First-principles data

LiCu₂Ge (lithium copper germanide) (Fm3̄m) was studied in DFT (r2SCAN), where its bare conduction-electron plasma energy Ep equals 7.70 eV, its lowest plasmon excitation energy equals 2.12 eV, its energy width of the transparent range above the plasmon equals 0.09 eV, its plasmonic figure of merit −ε′/ε″ at 633 nm equals 3.3, its opaque-surface solar absorptance α_sol equals 29 % and its visible light transmittance of a 10 nm film equals 76 %.
Sc₃O₂Se₂ (C2/m) was studied in DFT (r2SCAN), where its bare conduction-electron plasma energy Ep equals 2.33 eV, its minimum principal-axis bare plasma energy ħω_p,min equals 1.45 eV, its lowest plasmon excitation energy equals 1.57 eV, its energy width of the transparent range above the plasmon equals 0.26 eV, its opaque-surface solar absorptance α_sol equals 75 % and its visible light transmittance of a 10 nm film equals 88 %.
MgPd₃Ag intermetallic (C2/c) was studied in DFT (r2SCAN), where its bare conduction-electron plasma energy Ep equals 5.21 eV, its minimum principal-axis bare plasma energy ħω_p,min equals 4.25 eV, its plasmonic figure of merit −ε′/ε″ at 633 nm equals 0.37, its opaque-surface solar absorptance α_sol equals 37 %, its visible light transmittance of a 10 nm film equals 29 % and its bandwidth of hyperbolic dispersion equals 0.00 eV.
Co₂Ir intermetallic (P6/mmm) was studied in DFT (r2SCAN), where its bare conduction-electron plasma energy Ep equals 5.38 eV, its minimum principal-axis bare plasma energy ħω_p,min equals 4.58 eV, its lowest plasmon excitation energy equals 14.76 eV, its plasmonic figure of merit −ε′/ε″ at 633 nm equals 0.07, its opaque-surface solar absorptance α_sol equals 34 % and its visible light transmittance of a 10 nm film equals 11 %.
Within DFT (r2SCAN), LaCuSi₃ (lanthanum copper silicide) (Cmmm) is found to have a bare conduction-electron plasma energy Ep of 3.94 eV, a minimum principal-axis bare plasma energy ħω_p,min of 2.23 eV, a lowest plasmon excitation energy of 15.17 eV, a plasmonic figure of merit −ε′/ε″ at 633 nm of 0.13, an opaque-surface solar absorptance α_sol of 41 % and a visible light transmittance of a 10 nm film of 26 %.
Within DFT (r2SCAN), BiGaAsO6 (P-31c) is found to have a bare conduction-electron plasma energy Ep of 2.82 eV, a minimum principal-axis bare plasma energy ħω_p,min of 2.52 eV, a lowest plasmon excitation energy of 18.49 eV, an interband absorption onset energy of 1.06 eV, an opaque-surface solar absorptance α_sol of 74 % and a visible light transmittance of a 10 nm film of 70 %.
Within DFT (r2SCAN), Sc3Hf4TaN8 (R-3m) is found to have a bare conduction-electron plasma energy Ep of 6.10 eV, a minimum principal-axis bare plasma energy ħω_p,min of 5.86 eV, a lowest plasmon excitation energy of 2.87 eV, an energy width of the transparent range above the plasmon of 0.05 eV, a plasmonic figure of merit −ε′/ε″ at 633 nm of 5.5 and an opaque-surface solar absorptance α_sol of 19 %.
Sc₃Zr₃IrTe₂ (scandium zirconium iridium telluride) (P6̄2m) was studied in DFT (r2SCAN), where its bare conduction-electron plasma energy Ep equals 2.89 eV, its minimum principal-axis bare plasma energy ħω_p,min equals 1.76 eV, its lowest plasmon excitation energy equals 16.32 eV, its plasmonic figure of merit −ε′/ε″ at 633 nm equals 0.05, its opaque-surface solar absorptance α_sol equals 45 % and its visible light transmittance of a 10 nm film equals 30 %.
Zr₆AgBi intermetallic (Fmmm) was studied in DFT (r2SCAN), where its bare conduction-electron plasma energy Ep equals 3.20 eV, its minimum principal-axis bare plasma energy ħω_p,min equals 2.21 eV, its lowest plasmon excitation energy equals 16.07 eV, its opaque-surface solar absorptance α_sol equals 42 %, its visible light transmittance of a 10 nm film equals 24 % and its bandwidth of hyperbolic dispersion equals 0.00 eV.
Sr₃Rh₃Ga₈ intermetallic (Immm) was studied in DFT (r2SCAN), where its bare conduction-electron plasma energy Ep equals 3.13 eV, its minimum principal-axis bare plasma energy ħω_p,min equals 2.83 eV, its lowest plasmon excitation energy equals 13.28 eV, its plasmonic figure of merit −ε′/ε″ at 633 nm equals 0.10, its opaque-surface solar absorptance α_sol equals 41 % and its visible light transmittance of a 10 nm film equals 26 %.
Ca₂PdPt₃Ge₄ (calcium palladium platinum germanide) (P4̄m2) was studied in DFT (r2SCAN), where its bare conduction-electron plasma energy Ep equals 4.73 eV, its minimum principal-axis bare plasma energy ħω_p,min equals 2.59 eV, its lowest plasmon excitation energy equals 14.99 eV, its plasmonic figure of merit −ε′/ε″ at 633 nm equals 0.92, its opaque-surface solar absorptance α_sol equals 34 % and its visible light transmittance of a 10 nm film equals 39 %.
Within DFT (r2SCAN), Hf2MnCu (Fm-3m) is found to have a bare conduction-electron plasma energy Ep of 4.36 eV, a lowest plasmon excitation energy of 15.94 eV, a plasmonic figure of merit −ε′/ε″ at 633 nm of 0.09, an opaque-surface solar absorptance α_sol of 43 %, a visible light transmittance of a 10 nm film of 25 % and an interband ε2 averaged over 800–2500 nm of 34.
Ta₅Nb₄Mo intermetallic (P4/mmm) was studied in DFT (r2SCAN), where its bare conduction-electron plasma energy Ep equals 7.69 eV, its minimum principal-axis bare plasma energy ħω_p,min equals 6.55 eV, its lowest plasmon excitation energy equals 14.04 eV, its plasmonic figure of merit −ε′/ε″ at 633 nm equals 0.20, its opaque-surface solar absorptance α_sol equals 33 % and its visible light transmittance of a 10 nm film equals 29 %.
Within DFT (r2SCAN), Sc₄IrGa₁₂ intermetallic (Im3̄m) is found to have a bare conduction-electron plasma energy Ep of 3.89 eV, a lowest plasmon excitation energy of 14.85 eV, a plasmonic figure of merit −ε′/ε″ at 633 nm of 0.19, an opaque-surface solar absorptance α_sol of 37 %, a visible light transmittance of a 10 nm film of 22 % and an interband ε2 averaged over 800–2500 nm of 57.
LaNi2Sn (Pnma) was studied in DFT (r2SCAN), where its bare conduction-electron plasma energy Ep equals 2.11 eV, its minimum principal-axis bare plasma energy ħω_p,min equals 1.64 eV, its lowest plasmon excitation energy equals 12.91 eV, its plasmonic figure of merit −ε′/ε″ at 633 nm equals 0.01, its opaque-surface solar absorptance α_sol equals 45 % and its visible light transmittance of a 10 nm film equals 24 %.
Within DFT (r2SCAN), Ca₃MnAl₃Si₂ (calcium manganese aluminum silicide) (P6̄2m) is found to have a bare conduction-electron plasma energy Ep of 2.60 eV, a minimum principal-axis bare plasma energy ħω_p,min of 2.37 eV, a lowest plasmon excitation energy of 13.74 eV, an opaque-surface solar absorptance α_sol of 49 %, a visible light transmittance of a 10 nm film of 21 % and a bandwidth of hyperbolic dispersion of 0.00 eV.
Within DFT (r2SCAN), Ca₂IrZn₃ intermetallic (P6₃/mmc) is found to have a bare conduction-electron plasma energy Ep of 4.22 eV, a minimum principal-axis bare plasma energy ħω_p,min of 4.05 eV, a lowest plasmon excitation energy of 5.06 eV, a plasmonic figure of merit −ε′/ε″ at 633 nm of 0.59, an opaque-surface solar absorptance α_sol of 38 % and a visible light transmittance of a 10 nm film of 34 %.
LaPd₂SnSb (lanthanum palladium tin antimonide) (P4/nmm) was studied in DFT (r2SCAN), where its bare conduction-electron plasma energy Ep equals 4.20 eV, its minimum principal-axis bare plasma energy ħω_p,min equals 2.47 eV, its lowest plasmon excitation energy equals 12.38 eV, its plasmonic figure of merit −ε′/ε″ at 633 nm equals 0.11, its opaque-surface solar absorptance α_sol equals 43 % and its visible light transmittance of a 10 nm film equals 33 %.
Within DFT (r2SCAN), Ta₃RuPt₂ intermetallic (Pmma) is found to have a bare conduction-electron plasma energy Ep of 4.59 eV, a minimum principal-axis bare plasma energy ħω_p,min of 3.51 eV, a lowest plasmon excitation energy of 14.12 eV, a plasmonic figure of merit −ε′/ε″ at 633 nm of 0.11, an opaque-surface solar absorptance α_sol of 37 % and a visible light transmittance of a 10 nm film of 18 %.
MoNi2Rh (Pmmn) was studied in DFT (r2SCAN), where its bare conduction-electron plasma energy Ep equals 3.65 eV, its minimum principal-axis bare plasma energy ħω_p,min equals 2.78 eV, its lowest plasmon excitation energy equals 10.61 eV, its plasmonic figure of merit −ε′/ε″ at 633 nm equals 0.01, its opaque-surface solar absorptance α_sol equals 33 % and its visible light transmittance of a 10 nm film equals 8 %.
ZnGa₁₁ intermetallic (P6/mmm) was studied in DFT (r2SCAN), where its bare conduction-electron plasma energy Ep equals 10.35 eV, its minimum principal-axis bare plasma energy ħω_p,min equals 9.54 eV, its lowest plasmon excitation energy equals 13.49 eV, its plasmonic figure of merit −ε′/ε″ at 633 nm equals 3.8, its opaque-surface solar absorptance α_sol equals 6 % and its visible light transmittance of a 10 nm film equals 9 %.
Ti4AlSn (C2/m) was studied in DFT (r2SCAN), where its bare conduction-electron plasma energy Ep equals 3.44 eV, its minimum principal-axis bare plasma energy ħω_p,min equals 1.90 eV, its lowest plasmon excitation energy equals 16.53 eV, its opaque-surface solar absorptance α_sol equals 44 %, its visible light transmittance of a 10 nm film equals 22 % and its bandwidth of hyperbolic dispersion equals 0.00 eV.
Within DFT (r2SCAN), TaMnRuAl intermetallic (P4mm) is found to have a bare conduction-electron plasma energy Ep of 2.62 eV, a lowest plasmon excitation energy of 21.18 eV, an opaque-surface solar absorptance α_sol of 45 %, a visible light transmittance of a 10 nm film of 20 % and an interband ε2 averaged over 800–2500 nm of 36.
Y4Sb3S (Cmmm) was studied in r2SCAN+rVV10, where its bare conduction-electron plasma energy Ep equals 3.59 eV, its minimum principal-axis bare plasma energy ħω_p,min equals 3.52 eV, its lowest plasmon excitation energy equals 0.94 eV, its energy width of the transparent range above the plasmon equals 0.00 eV, its opaque-surface solar absorptance α_sol equals 63 % and its visible light transmittance of a 10 nm film equals 41 %.